| Compound | Space group | Functional | Result |
|---|---|---|---|
| Pb2Cs4Cl4IBr3 | Amm2, #38 | PET-MAD-S 1.6 (machine-learned potential) | unit cell volume 1181 Å³; number of atoms in the cell 28 |
| ZrNbGe2As2 | P4mm, #99 | PBEsol | unit cell volume 104.8 Å³; number of formula units Z 1 |